compound, symmetry, theory, result
TaVCrRu, P4mm, r²SCAN, V_zz(Ru) -1.59 ×10²¹ V/m²; asymmetry parameter of the electric field gradient at Ru 0.00; Ru quadrupolar coupling magnitude 17.7 MHz; highest nuclear quadrupole resonance frequency of ruthenium 5.31 MHz
Ta₆NiPt₃ intermetallic, Amm2, PET-OMat-S (machine-learned potential), lowest ω_opt(Γ) (< 0 if imaginary) 49.42 cm^-1
La₈Ti intermetallic, I4/mmm, r²SCAN, avg. Bader vol. (La) 34.7 Å3; avg. Bader vol. (Ti) 34.5 Å3
"ZnSSe (87.5% Se)/MgS heterojunction, (001) orientation, at the in-plane lattice constant of GaAs", -, HSE06 + spin-orbit coupling, conduction-band edge of MgS above that of ZnS₀.₁₂₅Se₀.₈₇₅ 0.571 eV; valence-band edge of ZnS₀.₁₂₅Se₀.₈₇₅ above that of MgS 1.602 eV; computed bandgap of ZnS₀.₁₂₅Se₀.₈₇₅ 2.362 eV; computed bandgap of MgS 4.534 eV